* orthorhombic Ag2SbTe (Amm2), 121Sb Mössbauer effect: DFT-r2SCAN isomer shift (IS) at the Sb site relative to InSb -3.12 mm/s, Sb quadrupole coupling constant -3.60 mm/s, V_zz(Sb) 8.20 ×10²¹ V/m², electric field gradient asymmetry η at the antimony nucleus 0.49
* Sc8Sb (I4/mmm), 121Sb Mössbauer spectrum: DFT-r2SCAN isomer shift (IS) at the Sb site relative to InSb 2.06 mm/s, Sb quadrupole coupling constant 1.63 mm/s, V_zz(Sb) -3.71 ×10²¹ V/m², electric field gradient asymmetry η at the antimony nucleus 0.00
* trigonal Sr2LaSb2 (P-3m1), 121Sb Mössbauer effect: r2SCAN+rVV10 isomer shift (IS) at the Sb site relative to InSb 1.28 mm/s, Sb quadrupole coupling constant -2.29 mm/s, V_zz(Sb) 5.22 ×10²¹ V/m², electric field gradient asymmetry η at the antimony nucleus 0.00
* tetragonal La2Ni4Ge3Sb (P-4m2), 121Sb Mössbauer effect: DFT-r2SCAN isomer shift (IS) at the Sb site relative to InSb 1.29 mm/s, Sb quadrupole coupling constant 8.88 mm/s, V_zz(Sb) -20.2 ×10²¹ V/m², electric field gradient asymmetry η at the antimony nucleus 0.00